Calculated properties

With r2SCAN, we obtain for VCr₂B₄ in Immm a magnetic moment per atom of 0.00 Bohr magnetons per atom.
Calculations on FeRuAl₂ in P4/mmm with r2SCAN yield a magnetic moment per atom of 0.00 Bohr magnetons per atom.
With r2SCAN, we obtain for NaMnSeS in Pmmn a magnetic moment per atom of 0.00 Bohr magnetons per atom.
Calculations on GeSi3C4 in P-4m2 with r2SCAN yield a magnetic moment per atom of 0.00 Bohr magnetons per atom.
With r2SCAN+U, we obtain for BaInCr₂O₈ in P3̄ a magnetic moment per atom of 0.08 Bohr magnetons per atom.
Calculations on Sc₂Ti₄O₉ in Cc with r2SCAN+U yield a magnetic moment per atom of 0.00 Bohr magnetons per atom.
Calculations on AcPuO₅ in Immm with r2SCAN+U yield a magnetic moment per atom of 0.00 Bohr magnetons per atom.
Calculations on Ba6Ru2ON6 in R-3 with r2SCAN yield a magnetic moment per atom of 0.00 Bohr magnetons per atom.
With r2SCAN, we obtain for Gd2Ge2O7 in P1 a magnetic moment per atom of 0.00 Bohr magnetons per atom.
With r2SCANh, we obtain for LiMnSb in P4/nmm a magnetic moment per atom of 0.00 Bohr magnetons per atom.
Calculations on TlMnCl₃ in Pnma with r2SCAN+U+rVV10 yield a magnetic moment per atom of 0.00 Bohr magnetons per atom.
Calculations on Zr2N2Po in P63/mmc with HSE06 yield a magnetic moment per atom of 0.00 Bohr magnetons per atom.